| crystal | symmetry | system | theory | average lattice thermal conductivity at room temperature from the Boltzmann transport equation (machine-learned potential, mass of one element changed) [W/mK] | κL along the highest-κL direction with one element's mass modified (BTE, MLIP, 300 K) [W/mK] | Boltzmann-transport lattice thermal conductivity κl along the poorest-conducting direction at room temperature from a machine-learned force field after mass substitution on one element [W/mK] | κL,max/κL,min at room temperature with the mass of one element altered (MLIP, BTE) | directionally averaged lattice thermal conductivity of the isotopically pure crystal at room temperature from the Boltzmann transport equation using a machine-learned interatomic potential, with a modified mass for one element [W/mK] | MLIP-BTE average phonon linewidth normalized by frequency at room temperature with mass substitution on one element [%] |
|---|---|---|---|---|---|---|---|---|---|
| half-Heusler TiNiGe | F-43m | temperature: 300, mass of: Ge, mass: 118.7 | Boltzmann equation in PET-MAD, on a structure that the potential relaxed and DFT didn't, with Ge's mass set to 118.7 | 20.85 | 20.85 | 20.85 | 1.00 | 23.81 | 0.42 |
| PbMg2O4 | P4122 | temperature: 300, mass of: Pb, mass: 72.6 | Boltzmann equation in PET-MAD, on a structure that the potential relaxed and DFT didn't, with Pb's mass set to 72.6 | 13.76 | 14.38 | 13.45 | 1.07 | 13.85 | 1.02 |